Simulation summary

## Pd3Zn2In (P4/mmm)
r2SCAN meta-GGA results
energy above the ground-state hull: 22 meV per atom
energy of cohesion: 3.51 eV per atom
DOS(EF): 0.36 per eV per atom
unrenormalised electronic heat capacity coefficient: 5.04 mJ/(mol K²)
crystal density: 10.36 g/cc

## RbAgTe (P63/mmc)
r²SCAN+rVV10 results
phonon entropy at 50 K: 33.6 J/(mol K)
phonon entropy at 100 K: 73.8 J/(mol K)
phonon entropy at 200 K: 121.8 J/(mol K)
phonon entropy at 298 K: 150.9 J/(mol K)
phonon entropy at 600 K: 202.8 J/(mol K)
phonon entropy at 1000 K: 240.9 J/(mol K)